First-principles data

Calculations on Si3GeO8 (space group P21212) with rigid-ion Morse (force field) yield a unit cell volume of 351.3 Å³ and a number of formula units Z of 2. With DFT-r2SCAN, we obtain for NaMgSbO4 (space group Pnma) a unit cell volume (28 atoms) of 319.5 Å³. With DFT-r2SCAN, we obtain for TaNi2AlGe2 (space group I4mm) a unit cell volume of 324.7 Å³ and a number of atoms in the cell of 24. With DFT-r2SCAN, we obtain for Pd4Au3Sn (space group I4/mmm) a unit cell volume (Z = 2) of 263.5 Å³. With DFT-r2SCAN, we obtain for Na2HgSiS4 (space group I-42m) a unit cell volume of 389.6 Å³ and a number of atoms in the cell of 16. With r2SCAN+rVV10, we obtain for CrFe4Ni (space group F-43m) a unit cell volume (Z = 4) of 303.8 Å³. Calculations on In2Ag2Au2BiSb (space group Amm2) with PET-OMAD-S (machine-learned potential) yield a unit cell volume of 691.7 Å³ and a number of atoms in the cell of 32. With DFT-PBE, we obtain for strontium magnesium fluoride (SrMgF4) (space group R-3m) a unit cell volume (hexagonal axes) of 247.3 Å³, a number of atoms in the cell of 18 and a volume per atom of 13.74 Å³. With DFT-PBEsol, we obtain for FeCoMnNi (space group Pmmm) a unit cell volume (Z = 1) of 41.47 Å³ and a volume per atom of 10.37 Å³. With HISS, we obtain for SrLiSi (space group P63/mmc) a unit cell volume of 148.5 Å³, a number of atoms in the cell of 6 and a volume per atom of 24.75 Å³. Calculations on Rb2TlBr3 (space group Immm) with DFT-PBEsol yield a unit cell volume of 460.0 Å³, a number of formula units Z of 2 and a volume per atom of 38.33 Å³. Calculations on V2WPt5 (space group Pbam) with DFT-r2SCAN yield a unit cell volume of 237.4 Å³, a number of atoms in the cell of 16 and a volume per atom of 14.84 Å³. Calculations on KNaO2 (space group P63/mmc) with DFT-HSE06 yield a unit cell volume of 123.9 Å³, a number of formula units Z of 2 and a volume per atom of 15.49 Å³. With r2SCAN+rVV10, we obtain for 1T-niobium diselenide a unit cell volume of 66.09 Å³, a number of formula units Z of 1 and a volume per atom of 22.03 Å³. Calculations on Ba6Mg7F26 (space group Immm) with DFT-r2SCAN yield a unit cell volume of 1065 Å³ and a number of formula units Z of 2. Calculations on FeCu2Ga4 (space group I4/mmm) with DFT-r2SCAN yield a unit cell volume (14 atoms) of 193.9 Å³. Calculations on ordered Sb2Se0.5Te2.5 (space group C2/m) with PW91 yield a unit cell volume of 667.2 Å³ and a number of atoms in the cell of 20. Calculations on Ta2CoNi5Al4 (space group I4/mmm) with DFT-PBEsol yield a unit cell volume of 295.8 Å³, a number of formula units Z of 2 and a volume per atom of 12.33 Å³. With DFT-HSE06, we obtain for WMo5C6 (space group P-6m2) a unit cell volume of 121.8 Å³, a number of formula units Z of 1 and a volume per atom of 10.15 Å³. Calculations on InAsTe3 (space group P21/c) with DFT-HSE06 yield a unit cell volume (Z = 4) of 734.8 Å³. With PET-OMAD-S (machine-learned potential), we obtain for bismuth niobate (BiNbO4) (space group I41/amd) a unit cell volume (Z = 4) of 372.5 Å³. With r2SCAN+rVV10, we obtain for HgIn4P4S (space group R3m) a unit cell volume (hexagonal axes) of 765.3 Å³ and a number of atoms in the cell of 30. Calculations on Zn7CuO8 (space group P4/mmm) with DFT-HSE06 yield a unit cell volume of 155.8 Å³ and a number of atoms in the cell of 16. With DFT-PBEsol, we obtain for Pd3Sb2 (space group Ibam) a unit cell volume of 372.3 Å³ and a number of formula units Z of 4. Calculations on In6AlSb7 (space group R3) with SevenNet-0+D3(BJ) (machine-learned potential) yield a unit cell volume (hexagonal axes) of 1437 Å³, a number of atoms in the cell of 42 and a volume per atom of 34.22 Å³. Calculations on CuLi8 (space group I4/mmm) with DFT-PBEsol yield a unit cell volume of 312.7 Å³ and a number of atoms in the cell of 18. Calculations on LaReIrSi2 (space group I-4m2) with DFT-r2SCAN yield a unit cell volume (10 atoms) of 181.3 Å³ and a volume per atom of 18.13 Å³. Calculations on InAl5As3P3 (space group P3m1) with DFT (LDA) yield a unit cell volume (12 atoms) of 263.1 Å³ and a volume per atom of 21.93 Å³. Calculations on Ga2Al3P5 (space group Cm) with DFT-r2SCAN yield a unit cell volume of 407.7 Å³ and a number of formula units Z of 2. Calculations on yttrium disilicide (YSi2) (space group C2/m) with DFT-PBEsol yield a unit cell volume of 251.1 Å³, a number of formula units Z of 4 and a volume per atom of 20.93 Å³. With r2SCAN+U, we obtain for FeTi3Sb2(PO4)6 (space group R3) a unit cell volume (hexagonal axes, 108 atoms) of 1450 Å³. With DFT-PBEsol, we obtain for Pb4SSeTe2 (space group I4/mmm) a unit cell volume (32 atoms) of 972.8 Å³.